DFT results

KEuMnH₆ (space group F-43m) by DFT (r2SCAN) => abs(CQ) for Eu 72.9 MHz, highest pure quadrupole resonance frequency of europium 21.9 MHz, zz component of the Mn electric-field-gradient tensor in its principal axis system 10.8 ×10²¹ V/m², EFG asymmetry parameter η at the Mn site 0.07, abs(CQ) for Mn 85.9 MHz, highest pure quadrupole resonance frequency of manganese 25.7 MHz
LiTaO₂ (space group P6₃/mmc) by DFT (r2SCAN) => abs(CQ) for Ta 1133 MHz, highest pure quadrupole resonance frequency of tantalum 243 MHz, zz component of the O electric-field-gradient tensor in its principal axis system -1.39 ×10²¹ V/m², EFG asymmetry parameter η at the O site 0.00, abs(CQ) for O 0.859 MHz, highest pure quadrupole resonance frequency of oxygen 0.258 MHz